r2SCAN+rVV10 run on hexagonal Si₃N₄(101̄0) deposited on orthorhombic K₂SO₄(001) finished: work of separation W_sep = 1.45 J/m2, shortest nearest-neighbour distance across the interface = 1.82 Å, interface dipole = 5.17 eV
r2SCAN+rVV10 run on F-43m AlP(110) on R-3m KNdS2(10-14) finished: work of separation W_sep = 0.49 J/m2, shortest nearest-neighbour distance across the interface = 2.33 Å, interface dipole = 1.28 eV
r2SCAN+rVV10 run on cubic ZrRu(111) deposited on tetragonal MoSi₂(110) finished: work of separation W_sep = 4.74 J/m2, shortest nearest-neighbour distance across the interface = 2.35 Å, ΔΦ (ZrRu relative to MoSi₂) = -0.10 eV
r2SCAN+rVV10 run on cubic K(110) deposited on hexagonal Ti₃Al(202̄1) finished: work of separation W_sep = 0.899 J/m2, shortest nearest-neighbour distance across the interface = 3.31 Å, ΔΦ (K relative to Ti₃Al) = -1.76 eV
r2SCAN+rVV10 run on Cmmm Nb5B6(010) on Pm-3m CsBr(110) (remark: this method failed a lab check: work of separation) finished: work of separation W_sep = 0.51 J/m2
r2SCAN+rVV10 run on cubic Ar(100) deposited on hexagonal AlN(112̄0) finished: work of separation W_sep = 0.192 J/m2, shortest nearest-neighbour distance across the interface = 3.05 Å, interface dipole = -0.727 eV
r2SCAN+rVV10 run on rhombohedral Al₂O₃(0001) deposited on cubic GaAs(111)B finished: work of separation W_sep = 1.62 J/m2, shortest nearest-neighbour distance across the interface = 1.89 Å, interface dipole = -0.82 eV
r2SCAN+rVV10 run on tetragonal Sn(100) deposited on tetragonal La₂BiO₂(103), lattice match 2 finished: work of separation W_sep = 0.752 J/m2, shortest nearest-neighbour distance across the interface = 2.21 Å, ΔΦ (Sn relative to La₂BiO₂) = 0.515 eV
r2SCAN+rVV10 run on tetragonal MoSi₂(001) deposited on orthorhombic GeS(100) (remark: this method failed a lab check: work of separation) finished: work of separation W_sep = 0.97 J/m2
r2SCAN+rVV10 run on tetragonal TaMoN(001) deposited on rhombohedral AlF₃(011̄2) (remark: this method failed a lab check: work of separation) finished: work of separation W_sep = 0.647 J/m2
r2SCAN+rVV10 run on orthorhombic FeAl₃Si₂(100) deposited on hexagonal Mg(101̄1) finished: work of separation W_sep = 1.67 J/m2, shortest nearest-neighbour distance across the interface = 2.61 Å, ΔΦ (FeAl₃Si₂ relative to Mg) = 0.71 eV
r2SCAN+rVV10 run on tetragonal Rb₂CaH₄(001) deposited on cubic KCl(100) finished: work of separation W_sep = 0.390 J/m2, shortest nearest-neighbour distance across the interface = 2.90 Å, interface dipole = -0.680 eV
r2SCAN+rVV10 run on cubic NdB₆(111) deposited on tetragonal TlInSe₂(110) (remark: this method failed a lab check: work of separation) finished: work of separation W_sep = 0.35 J/m2
r2SCAN+rVV10 run on WSi-terminated W₅Si₃(110) (W5Si3 structure) with a NiAl(110) overlayer finished: work of separation W_sep = 3.79 J/m2, metal–substrate work of adhesion W_a (not exceeding 2σ_metal) = 3.79 J/m2, Young's contact angle = 26 °, vertical distance across the interface = 1.86 Å
r2SCAN+rVV10 run on tetragonal Pt₂Si(112) deposited on tetragonal RbAgO(100) (remark: this method failed a lab check: work of separation) finished: work of separation W_sep = 1.32 J/m2
r2SCAN+rVV10 run on cubic TiN(100) deposited on orthorhombic Cu₂HgSiS₄(010) (remark: this method failed a lab check: work of separation) finished: work of separation W_sep = 0.864 J/m2
r2SCAN+rVV10 run on monoclinic ZnSiO₃(110) deposited on cubic AlP(110) finished: work of separation W_sep = 1.01 J/m2, shortest nearest-neighbour distance across the interface = 1.65 Å, interface dipole = 0.48 eV
r2SCAN+rVV10 run on cubic Pt(111) deposited on tetragonal HfO₂(101) (remark: this method failed a lab check: work of separation) finished: work of separation W_sep = 1.36 J/m2
r2SCAN+rVV10 run on orthorhombic ZrGe(110) deposited on cubic Si(100) (remark: this method failed a lab check: work of separation) finished: work of separation W_sep = 1.97 J/m2
r2SCAN+rVV10 run on tetragonal NbPd₃(112) deposited on rhombohedral KBiS₂(101̄4) (remark: this method failed a lab check: work of separation) finished: work of separation W_sep = 1.77 J/m2
r2SCAN+rVV10 run on cubic ScPd₃(111) deposited on hexagonal Zr(0001) finished: work of separation W_sep = 4.09 J/m2, shortest nearest-neighbour distance across the interface = 2.76 Å, ΔΦ (ScPd₃ relative to Zr) = 0.132 eV
r2SCAN+rVV10 run on tetragonal TlAlF₄(001) deposited on tetragonal KAlF₄(001) finished: work of separation W_sep = 0.734 J/m2, shortest nearest-neighbour distance across the interface = 2.65 Å, interface dipole = 1.03 eV
r2SCAN+rVV10 run on cubic Ag(100) deposited on cubic KHgF₃(100) (remark: this method failed a lab check: work of separation) finished: work of separation W_sep = 1.58 J/m2
r2SCAN+rVV10 run on orthorhombic AuSn₄(001) deposited on tetragonal ZrSiO₄(100) (remark: this method failed a lab check: work of separation) finished: work of separation W_sep = 0.51 J/m2
r2SCAN+rVV10 run on R-3m Ti8C5(0001) on Fd-3m YPt2(111) finished: work of separation W_sep = 4.75 J/m2, shortest nearest-neighbour distance across the interface = 2.65 Å, ΔΦ (Ti₈C₅ relative to YPt₂) = -0.23 eV
r2SCAN+rVV10 run on cubic La(100) deposited on orthorhombic NiSb₂(010), lattice match 3 finished: work of separation W_sep = 2.40 J/m2, shortest nearest-neighbour distance across the interface = 2.85 Å, ΔΦ (La relative to NiSb₂) = -1.78 eV
r2SCAN+rVV10 run on orthorhombic Ru₄Si₃(001) deposited on orthorhombic Cu₃Al(001) finished: work of separation W_sep = 4.04 J/m2, shortest nearest-neighbour distance across the interface = 2.39 Å, ΔΦ (Ru₄Si₃ relative to Cu₃Al) = 0.06 eV
r2SCAN+rVV10 run on cubic ScS(100) deposited on orthorhombic NiGe(001) finished: work of separation W_sep = 1.49 J/m2, shortest nearest-neighbour distance across the interface = 2.67 Å, ΔΦ (ScS relative to NiGe) = -1.84 eV
r2SCAN+rVV10 run on tetragonal Ca₂ZnN₂(110) deposited on orthorhombic Rb₂S₃(110) finished: work of separation W_sep = 0.36 J/m2, shortest nearest-neighbour distance across the interface = 2.65 Å, interface dipole = 0.86 eV
r2SCAN+rVV10 run on I-42d CuGaSe2(110) on R-3c LaAlO3(11-20), fit 2 finished: work of separation W_sep = 1.22 J/m2, shortest nearest-neighbour distance across the interface = 1.89 Å, interface dipole = 1.37 eV
r2SCAN+rVV10 run on orthorhombic Cs₂Se₃(010) deposited on tetragonal InGaP₂(001) [zincblende (100)] finished: work of separation W_sep = 0.51 J/m2, shortest nearest-neighbour distance across the interface = 2.52 Å, interface dipole = -3.12 eV
r2SCAN+rVV10 run on Fm-3m SrO(100) on I4/m CsAgO(110), fit 2 finished: work of separation W_sep = 0.602 J/m2, shortest nearest-neighbour distance across the interface = 2.57 Å, interface dipole = 0.939 eV